Computed values

Compound & Symmetry & Method & Remark & Result \\
\hline
NbGa₃ contact on O-terminated diamond (001) & - & r²SCAN with HSE06 band edges & this method failed its lab check & n-SBH 3.19 eV; p-SBH 2.11 eV \\
K₂Ru₂O₃(PO₄)₂ & R32 & hybrid DFT (HSE06) & - & magnetic moment 0.00 μB per atom \\
Pb₅SnSe₆ & P3̄m1 & DFT-PBEsol & - & volume 28.0 Å3/atom \\
C₂₀H₂₈Cd₃N₂O₂₀ & P1̄ & r²SCAN+rVV10 & - & theoretical energy gap 3.24 eV \\